Computed values

We ran PBEsol on UCdNAs [R-3m, rhombohedral] (remark: another spin order may be lower) and found that its net moment is 0.99 μB per formula unit. We ran r²SCAN on Cu2As2O7 [C2/c] and found that its net moment is 0.00 μB per formula unit. When the scandium rhodium boride ScRh₃B [Pm-3m, cubic] is calculated with PBE, the net moment is 0.00 μB per formula unit. We ran r²SCAN on TaNi [R-3m] (remark: the magnetic order is undecided) and found that its net moment is 0.3 μB per formula unit. When SnGeI4 [Pm] is calculated with HSE06+D3, the net moment is 0.00 μB per formula unit. When the indium gallium telluride InGaTe₃ [Cc, monoclinic] is calculated with HSE06, the net moment is 0.00 μB per formula unit. We ran PBEsol on Fe4Ag5 [I4/mmm] (remark: another spin order may be lower) and found that its net moment is 10.49 μB per formula unit. When the cobalt aluminum silicide Co₄Al₃Si [P4/mmm, tetragonal] is calculated with LDA, the net moment is 0.79 μB per formula unit.